Simulation summary

We ran r2SCAN+rVV10 on AlP (110) on top of LiO (11-20) and found that its work of separation is 2.93 J/m², its shortest distance across is 1.64 Å and its interface dipole is 1.95 eV.